Simulation summary

At the sX-LDA level, Al4P3As (space group Pmm2) shows a theoretical lowest direct band-gap energy E_dir of 1.763 eV. According to r²SCAN, CaRh4Sb2 (space group P4_2/mnm) has an electron occupation of the 4d subshell per rhodium atom of 8.5, an occupied Rh 4d band center relative to the Fermi level of -2.59 eV, an electron occupation of the 5s subshell per antimony atom of 1.5, an occupied Sb 5s band center relative to the Fermi level of -10.63 eV, an electron occupation of the 5p subshell per antimony atom of 3.4 and an occupied Sb 5p band center relative to the Fermi level of -4.25 eV. According to r²SCAN, Rh2MnPb (space group Fm-3m) has a heat of formation of -0.28 eV atom⁻¹. At the HSE06+BSE level, silver tetrachloroaluminate (space group I-4) shows an electron–hole binding energy of the lowest direct excitonic state of 1.838 eV, an EX (lowest bright state) of 3.657 eV and a 589 nm refractive index with excitonic contributions included of 1.733. At the r2SCAN+SOC level, Y3Zn2 (space group Cmmm) shows a DOS within ~0.2 eV of EF of 1.190 states/eV per atom. At the r2SCAN+rVV10 level, Cs6HI3Cl2 (space group C2/m) shows a magnitude of e²qQ/h at the Cl site of 1.31 MHz and a highest-frequency Cl NQR line of 0.656 MHz. According to rev-vdW-DF2, InAl5N4Sb2 (space group R3) has a DOS within ~0.4 eV of EF of 0.077 states/eV per atom. At the r2SCAN+U and HSE06 level, CrAsO4 (space group Imma) shows a high-frequency dielectric constant ε∞ of 3.41, an ε0 − ε∞ of 3.63, a refractive index of 1.85, a birefringence Δn of 0.099, a below-bandgap Fresnel reflectance of 0.089 and an electronic polarizability of 8.16 Å³ per formula unit. At the r²SCAN level, La5Si2Bi (space group I4/mcm) shows an electron occupation of the 5d subshell per lanthanum atom of 2.2, an occupied La 5d band center relative to the Fermi level of -1.51 eV, an electron occupation of the 4f subshell per lanthanum atom of 0.1, an occupied La 4f band center relative to the Fermi level of -1.33 eV, an electron occupation of the 3p subshell per silicon atom of 2.8 and an occupied Si 3p band center relative to the Fermi level of -2.02 eV. According to r2SCAN+rVV10, Sr5Al2As6(010) (space group Pbam) (top layer Sr, then As, from the bulk band edges) has a VBM depth below vacuum of 2.06 eV. At the r2SCAN+rVV10 level, the titanium dioxide (110) (rutile structure)–tantalum (110) interface shows a metal–substrate distance of 1.32 angstrom. According to r²SCAN, PdAgCuO4 (space group Imma) ((001)-plane biaxial strain: -0.5%) has a maximum first-shell Cu–neighbour separation r_max of 1.912 angstrom and a strain perpendicular to the (001) plane of 0.636 %. According to r2SCAN+U, CsTlPuCl6 (space group Cc) has a magnetic moment on the plutonium atom of 3.86 Bohr magnetons. At the r²SCAN level, Ca2ZnSbN(001) (space group P4/mmm) (top layer half a layer of ZnSb, then Ca2N) shows a workfunction of 4.84 eV. According to r2SCAN+U, Ca4NiO6 (space group R-3c) has a cell volume per atom of 12.0 Å³/atom. According to HSE06, Cu2HgGeTe3S (space group Cm) has a theoretical minimum vertical gap between the valence and conduction bands of 0.52 eV, a density of 6.39 g/cc and an energy above the lowest-energy combination of other phases of 32 meV per atom. At the r2SCAN+rVV10 level, diboron trisulfide(100) (space group P2_1/c) (top layer B, then 2 S and B) shows a surface energy of 0.28 J/m2. According to HSE06, K2Cu3(SeO3)4(001) (space group P-1) (top layer Se, then 2 O, from the bulk band edges) has a VBM depth below vacuum of 7.52 eV. According to r²SCAN, Sc4MgRu3 (space group P4/mmm) has a lightness (L*) of 76, an a* coordinate in CIELAB color space of 1, a b* value of 9 and a chroma (C*ab) of 9. According to r2SCAN+rVV10, platinum(IV) sulfide (space group R-3m) has a mean phonon frequency ⟨ω⟩ for Pt atoms of 154 cm⁻¹ and a mean phonon frequency ⟨ω⟩ for S atoms of 299 cm⁻¹. At the r2SCAN with HSE06 band edges level, the sulfur vacancy (V_S) in SrLuCuS3 (space group Cmcm) (Wyckoff site 8f, x = 0, y = 0.37, z = 0.56, optimal growth conditions for forming this defect) (remark: further charges may be stable) shows a defect formation energy at mid-gap of 2.66 eV. At the r²SCAN level, Y2Ni2Ga (space group Cmmm) shows a ρ × λ (worst axis) of 25.0 ×10⁻¹⁶ Ω m². At the r²SCAN level, Ba4ZrO6 (space group R-3c) shows a frequency of the strongest IR mode of 295 cm⁻¹, a band strength A of the most intense IR absorption of 2819 km/mol, a total integrated IR intensity of 9367 km/mol and a highest LO frequency of the IR-active modes of 520 cm⁻¹. At the PBEsol level, PdAg4 (space group Immm) shows a heat of formation of -0.03 eV atom⁻¹. According to r²SCAN, LaPtAgAl2 (space group P4/nmm) has an imaginary part of the dielectric constant due to interband transitions at 3 eV of 6.2 and an imaginary part of the dielectric constant due to interband transitions at 5 eV of 8.3. At the r²SCAN level, La8Ni2Ir (space group C2/m) shows a density of 6.71 g/cc. At the r²SCAN level, Mn6Ge2P (space group P-62m) shows a modulus of rigidity of 82.6 GPa, an E-modulus of 209 GPa, a transverse contraction ratio of 0.26, a density of 7.00 g/cc, an inverse volume compressibility of 145 GPa and a universal anisotropy index (5G_V/GR + KV/KR − 6) of 0.34. At the r²SCAN level, MgHf5N6 (space group C2/m) shows a bare intraband plasma frequency ħω_p of 6.05 eV, a lowest bare plasma energy over all polarisations of 5.06 eV, an energy of the lowest plasmon mode of 2.98 eV, an optical transparency window width ΔE above the plasmon of 0.12 eV, a −ε′/ε″ (633 nm) of 2.7 and an opaque-surface solar absorptance α_sol of 26 %. At the r²SCAN level, Dy12Re5C15 (space group P-62m) shows a bare intraband plasma frequency ħω_p of 1.44 eV, a lowest bare plasma energy over all polarisations of 1.35 eV, an energy of the lowest plasmon mode of 17.22 eV, an opaque-surface solar absorptance α_sol of 57 %, a luminous transmittance of a 10 nm thick film of 31 % and an energy width ΔE of the hyperbolic window of 0.00 eV. According to PBEsol, the neutral titanium vacancy (V_Ti) (15-fold site) in Ti3SnN (space group Cmcm) (30-atom host supercell) has a DOS within ~0.4 eV of EF of 0.613 states/eV per atom. According to PBEsol, BeHgZn2Se4 (space group R3m) has an electron effective mass m* of 0.06 m_e. At the r²SCAN level, Na2Ni2NpSe4 (space group P-1) shows a heat of formation of -1.08 eV atom⁻¹.